Simulation summary

At the DFT (r2SCAN) level, ordered AgSbSe₁.₅S₁.₅ (Cm) shows a conventional cell volume of 474.1 Å³, a number of atoms in the cell of 20 and a volume per atom of 23.70 Å³.

According to hybrid DFT (HSE06), molybdenum phosphide (Cmcm) has a conventional cell volume (8 atoms) of 109.4 Å³.